At the r2SCAN level, rhombohedral ZrScB24 (space group R-3m) shows an elastic constant (C11) of 545 GPa, an elastic constant (C12) of 93.5 GPa, an elastic constant (C13) of 57.6 GPa, an elastic constant (C33) of 580 GPa, an elastic constant (C44) of 188 GPa and an elastic constant (C14) of -51.4 GPa.

According to r2SCAN, monoclinic YBaBO4 (space group P21/m) has an elastic constant (C46) of -4.7 GPa.